crystal  space group  case  functional  remark  result
Al2ScN3  I-4m2, tetragonal  uniaxially strained by -1.5% along [110], zero transverse strain  SevenNet-0 (machine-learned potential)  -  energy relative to the unstrained structure 2.003 meV per atom; σ (uniaxial, tension positive) -3.599 GPa
TiSiC2  P-4m2, tetragonal  biaxially strained by +2% in the (110) plane  BLYP  -  energy relative to the unstrained structure 5.976 meV per atom; average in-plane stress (tensile positive) 3.886 GPa
zinc-blende SiGe  F-43m, cubic  +1.12% shear deformation between [110] and [001]  PBEsol  -  energy relative to the unstrained structure 0.587 meV per atom; τ 0.783 GPa
MgZnO2  R-3m  +1.5% biaxial strain in the (11-20) plane  rigid-ion Morse (force field)  -  energy relative to the unstrained structure 4.564 meV per atom; average in-plane stress (tensile positive) 5.137 GPa
ZrHfBa2O6  Fm-3m, cubic  biaxially strained by -0.5% in the (001) plane  PBEsol  -  energy relative to the unstrained structure 0.981 meV per atom; average in-plane stress (tensile positive) -1.935 GPa
AlGaBAs3  P3m1, trigonal  biaxially strained by +3% in the (11-20) plane  PBEsol  -  energy relative to the unstrained structure 19.63 meV per atom; average in-plane stress (tensile positive) 5.054 GPa
AlSrSiH  P3m1, trigonal  biaxially strained by -1.5% in the (0001) plane  PBEsol+D3(BJ)  -  energy relative to the unstrained structure 4.788 meV per atom; average in-plane stress (tensile positive) -2.923 GPa
fluorite-type PtAl2  Fm-3m  +3% biaxial strain in the (110) plane  MEAM (force field)  -  energy relative to the unstrained structure -19.60 meV per atom; average in-plane stress (tensile positive) -12.33 GPa
NbTaK2O6  Pmm2, orthorhombic  +2.4% shear deformation between [001] and [100]  PET-OMAD-S (machine-learned potential)  doubtful: the cells may differ in a second way, such as a distortion that only some of them made, so their differences needn't come from the stated change  energy relative to the unstrained structure 1.547 meV per atom; τ 2.009 GPa
Sc2O3  R-3c  -2% uniaxial strain along [0001]  CHGNet 0.3.0 (machine-learned potential)  -  energy relative to the unstrained structure 2.386 meV per atom; σ (uniaxial, tension positive) -3.027 GPa
GaBAsSb  R3m, rhombohedral  biaxially strained by +1.6% in the (0001) plane  r2SCAN  -  energy relative to the unstrained structure 6.502 meV per atom; average in-plane stress (tensile positive) 3.069 GPa
2H-SiC  P63mc  +0.8% biaxial strain in the (11-20) plane  r2SCAN+D4  -  energy relative to the unstrained structure 2.203 meV per atom; average in-plane stress (tensile positive) 4.601 GPa
sodium indate (NaInO2)  R-3m, rhombohedral  biaxially strained by +3.6% in the (0001) plane  AM05  -  energy relative to the unstrained structure 24.41 meV per atom; average in-plane stress (tensile positive) 8.422 GPa
delafossite AgInO2  R-3m  +3.6% biaxial strain in the (0001) plane, other dimensions held  AM05  -  energy relative to the unstrained structure 25.47 meV per atom; average in-plane stress (tensile positive) 6.897 GPa
AuScGe  P6_3mc, hexagonal  -4.5% (0001) biaxial strain, out-of-plane dimension fixed  AM05  -  energy relative to the unstrained structure 86.64 meV per atom; average in-plane stress (tensile positive) -18.98 GPa
GaInP2  P3m1, trigonal  uniaxially strained by +3.6% along [0001], zero transverse strain  LAK  -  energy relative to the unstrained structure 13.04 meV per atom; σ (uniaxial, tension positive) 5.037 GPa
tetragonal platinous sulfide  -  uniaxially strained by +3% along [001], zero transverse strain  r2SCAN  -  energy relative to the unstrained structure 15.97 meV per atom; σ (uniaxial, tension positive) 8.963 GPa
zinc-blende ZnS  -  biaxially strained by +2.4% in the (001) plane  Stillinger-Weber (force field)  -  energy relative to the unstrained structure 5.816 meV per atom; average in-plane stress (tensile positive) 2.023 GPa
ZnKSb  P-6m2, hexagonal  +4.5% (0001) biaxial strain, out-of-plane dimension fixed  PET-MAD-S 1.6 (machine-learned potential)  -  energy relative to the unstrained structure 37.62 meV per atom; average in-plane stress (tensile positive) 3.821 GPa
AlBP2  R3m, rhombohedral  [11-20] axis strained uniaxially by -1%  PBEsol  -  energy relative to the unstrained structure 0.956 meV per atom; σ (uniaxial, tension positive) -1.819 GPa
fcc calcium metal  -  -4.5% (001) biaxial strain, out-of-plane dimension fixed  PET-OMAD-S (machine-learned potential)  -  energy relative to the unstrained structure 20.95 meV per atom; average in-plane stress (tensile positive) -2.004 GPa
rutile germanium(IV) oxide  -  +4.5% (100) biaxial strain, out-of-plane dimension fixed  PBEsol  -  energy relative to the unstrained structure 61.88 meV per atom; average in-plane stress (tensile positive) 21.25 GPa
B1 magnesium monoxide  -  +4.5% shear deformation between [001] and [110]  rigid-ion Morse (force field)  -  energy relative to the unstrained structure 6.333 meV per atom; τ 4.735 GPa
Zn2CaSb2  P-3m1, trigonal  biaxially strained by +3% in the (0001) plane  LDA  doubtful  energy relative to the unstrained structure 14.48 meV per atom
alpha-Sn  Fd-3m  +1.6% biaxial strain in the (110) plane  PET-OMat-S (machine-learned potential)  -  energy relative to the unstrained structure 3.628 meV per atom; average in-plane stress (tensile positive) 0.979 GPa
Sn2ZrBa3O9  P4/mmm, tetragonal  biaxially strained by +1.2% in the (001) plane  SevenNet-0 (machine-learned potential)  -  energy relative to the unstrained structure 3.677 meV per atom; average in-plane stress (tensile positive) 3.218 GPa
Zn2MgO3  I4/mmm, tetragonal  [001] axis strained uniaxially by -1.5%  LDA  -  energy relative to the unstrained structure 1.464 meV per atom; σ (uniaxial, tension positive) -3.271 GPa
wurtzite GaN  P63mc  +0.8% biaxial strain in the (11-20) plane  GFN1-xTB (tight binding)  -  energy relative to the unstrained structure 1.021 meV per atom; average in-plane stress (tensile positive) 1.561 GPa
B11 AgZr  -  [110] axis strained uniaxially by +1.2%  PET-MAD-S 1.6 (machine-learned potential)  -  energy relative to the unstrained structure 1.101 meV per atom; σ (uniaxial, tension positive) 1.540 GPa
CuNiSe2S2  P2/m, monoclinic  +2.25% shear deformation between [010] and [100]  SevenNet-0 (machine-learned potential)  -  energy relative to the unstrained structure 0.119 meV per atom; τ 0.101 GPa
KYS2  R-3m  +1.5% biaxial strain in the (0001) plane  PW91  -  energy relative to the unstrained structure 3.496 meV per atom; average in-plane stress (tensile positive) 1.460 GPa
MoWS3Se  P3m1, trigonal  -1.5% (0001) biaxial strain, out-of-plane dimension fixed  SevenNet-l3i5+D3(BJ) (machine-learned potential)  -  energy relative to the unstrained structure 6.749 meV per atom; average in-plane stress (tensile positive) -4.156 GPa